Simulation summary

According to r2SCAN+rVV10, orthorhombic Rb₂SnSb (Pbcm) has a resistivity–mean free path product along the worst axis of 521 ×10⁻¹⁶ Ω m².
At the r2SCAN level, CaMgPt2Ga (I-4m2) shows a resistivity–mean free path product along the worst axis of 14.4 ×10⁻¹⁶ Ω m².
At the r2SCAN level, tetragonal Y₃Ni₂Cu (P4/mmm) shows a resistivity–mean free path product along the worst axis of 14.7 ×10⁻¹⁶ Ω m².
According to r2SCAN, tetragonal ScZrAu₂ (P4/mmm) has a resistivity–mean free path product along the worst axis of 27.1 ×10⁻¹⁶ Ω m² and a transport spin polarisation of -1 %.
At the r2SCAN+rVV10 level, tetragonal La₈GeSb₅ (I-4) shows a resistivity–mean free path product along the worst axis of 37.4 ×10⁻¹⁶ Ω m².
According to r2SCAN, monoclinic Mg₂Pt₂Zn₃ (C2/m) has a resistivity–mean free path product along the worst axis of 21.9 ×10⁻¹⁶ Ω m².
According to r2SCAN, orthorhombic PdPt₂As (Cmcm) has a resistivity–mean free path product along the worst axis of 17.9 ×10⁻¹⁶ Ω m².
At the r2SCAN level, tetragonal ScCu₅Ga₂ (P4/mmm) shows a resistivity–mean free path product along the worst axis of 16.9 ×10⁻¹⁶ Ω m².
According to r2SCAN, tetragonal Zr₈Pd₃Cu (P4/mmm) has a resistivity–mean free path product along the worst axis of 24.4 ×10⁻¹⁶ Ω m².
According to r2SCAN, tetragonal BaPdIn₃ (I4mm) has a resistivity–mean free path product along the worst axis of 20.8 ×10⁻¹⁶ Ω m².
According to r2SCAN, La4Ge3Si (Pmm2) has a resistivity–mean free path product along the worst axis of 55.0 ×10⁻¹⁶ Ω m² and a transport spin polarisation of 2 %.
At the r2SCAN level, tetragonal Ti₂Ru₃Ga (P4/mmm) shows a resistivity–mean free path product along the worst axis of 15.0 ×10⁻¹⁶ Ω m².
According to r2SCAN, tetragonal Nb₈Pd (I4/mmm) has a resistivity–mean free path product along the worst axis of 11.4 ×10⁻¹⁶ Ω m².
According to r2SCAN, rhombohedral Y₂Zn₁₂Al₅ (R-3m) has a resistivity–mean free path product along the worst axis of 19.3 ×10⁻¹⁶ Ω m².
At the r2SCAN level, orthorhombic Sr₂Pt₂Al (Immm) shows a resistivity–mean free path product along the worst axis of 50.1 ×10⁻¹⁶ Ω m².
At the r2SCAN level, orthorhombic Y₂AgAl₃ (Fmmm) shows a resistivity–mean free path product along the worst axis of 19.3 ×10⁻¹⁶ Ω m².